| crystal | space group | theory | result |
|---|---|---|---|
| hexagonal CaP | #189 | r²SCAN | volume of the unit cell (Z = 6) 289.2 Å³ |
| Sc2Se3 | R-3 | LDA | unit-cell volume (hexagonal axes) 693.0 Å³; number of formula units Z 6; volume per atom 23.10 Å³ |
| tetragonal AgCuHgSnSe₄ | #82 | r2SCAN+rVV10 | unit cell volume 414.2 Å³; number of atoms in the cell 16 |
| Ge4Te3S | Pm-3m | MS2 | unit cell volume 194.2 Å³; number of formula units Z 1 |
| orthorhombic TiCo₆Ge₅ | #65 | r²SCAN | unit cell volume (Z = 2) 292.8 Å³ |
| triclinic Y₂Be₂O₅ | #2 | PBE0 | unit cell volume 224.3 Å³; number of formula units Z 2 |
| hexagonal IrGe | #194 | r²SCAN | unit-cell volume (Z = 2) 64.68 Å³ |
| cubic perovskite KNiF₃ | - | r2SCAN+U | volume of the unit cell (Z = 1) 64.75 Å³ |
| Sr2RuZnO6 | C2/m | r²SCAN | volume of the unit cell 244.5 Å³; number of atoms in the cell 20 |
| tetragonal ThSnPo | #139 | r²SCAN | volume of the conventional unit cell 375.4 Å³; number of atoms in the cell 12 |
| cubic AgTaO₃ | #221 | GGA-PBE | conventional cell volume (Z = 1) 63.74 Å³; volume per atom 12.75 Å³ |
| rhombohedral LiBC | #160 | vdW-DF3-opt2 | unit cell volume (hexagonal axes) 72.99 Å³; number of atoms in the cell 9 |
| Sc2Ge | P-3m1 | r2SCAN+D3(BJ) | cell volume (3 atoms) 74.82 Å³ |
| Hf9Re5 | P63/mmc | r²SCAN | conventional cell volume (28 atoms) 545.7 Å³; volume per atom 19.49 Å³ |
| half-Heusler LiZnAs | - | LDA | cell volume V 195.8 Å³; number of formula units Z 4 |
| rhombohedral Y₂CF | #166 | GGA-PBEsol | volume of the conventional unit cell (hexagonal axes, 12 atoms) 188.6 Å³ |
| trigonal Ru₃IrNi₂ | #156 | AM05 | conventional cell volume (6 atoms) 75.50 Å³; volume per atom 12.58 Å³ |
| orthorhombic Al₄P₃As | #25 | HSE06 | unit cell volume 168.3 Å³; number of formula units Z 1 |
| monoclinic Ba₂PdGa₂ | #12 | PET-MAD-S 1.6 (machine-learned potential) | unit cell volume (Z = 4) 587.0 Å³ |
| cubic Zr₃NbO₈ | #215 | r²SCAN | unit cell volume 132.9 Å³; number of atoms in the cell 12 |
| InGaO3 | P63/mmc | LDA | unit-cell volume (Z = 2) 113.9 Å³ |
| trigonal LaAgTe₂ | #156 | r²SCAN | cell volume V (4 atoms) 137.7 Å³ |
| orthorhombic Ba₃CaTe₂Se₂ | #65 | PET-MAD-S 1.6 (machine-learned potential) | cell volume 600.4 Å³; number of formula units Z 2 |
| rhombohedral KNbO₃ | #146 | r²SCAN | volume of the conventional unit cell (hexagonal axes, 60 atoms) 896.4 Å³; volume per atom 14.94 Å³ |
| hexagonal Sc₃NiAl₅ | #189 | GGA-PBEsol | volume of the conventional unit cell (9 atoms) 155.6 Å³ |
| cubic TaIrSi | #216 | rev-vdW-DF2 | volume of the unit cell (12 atoms) 208.4 Å³ |
| Li3SbS4 | P-43m | HSE06 | volume of the unit cell 232.4 Å³; number of formula units Z 1 |
| trigonal Yb₂CN₂O₂ | #164 | SevenNet-0 (machine-learned potential) | unit cell volume 101.3 Å³; number of atoms in the cell 7 |
| trigonal GeSi₈As₃ | #156 | HSE06 | conventional cell volume (Z = 6) 1623 Å³ |
| monoclinic Cs₃RbK₂H₆ | #12 | r2SCAN+rVV10 | unit cell volume (24 atoms) 650.2 Å³ |
| rhombohedral InGeTe₃ | #148 | vdW-DF3-opt1 | volume of the unit cell (hexagonal axes) 931.8 Å³; number of atoms in the cell 30 |
| BaEu2Zr2S7 | I4/mmm | PBE+U | unit-cell volume 621.1 Å³; number of atoms in the cell 24; volume per atom 25.88 Å³ |